First-principles data

TiSi2C3 (P3m1) by PET-OMat-S (machine-learned potential) -> lowest optical phonon at the zone centre (negative if imaginary) 123.6 cm⁻¹
Mn2Mo3O8 (P63mc) by r2SCAN+U shifted to the HSE06 gap -> theoretical onset above band gap 0.07 eV, onset of direct absorption at 10 per μm 2.98 eV, direct absorption at 589 nm 0.00 per μm, efficiency of an ideal solar cell 0.5 μm thick by direct absorption 8.8 %
Li2Mg (No. 63) by HSE06 -> lowest optical phonon at the zone centre (negative if imaginary) 69.62 cm⁻¹
NbOClBr2 (No. 5), -2.4% strain along [100], no Poisson relaxation by HSE06+D3(BJ) -> lowest optical phonon at the zone centre (negative if imaginary) 44.74 cm⁻¹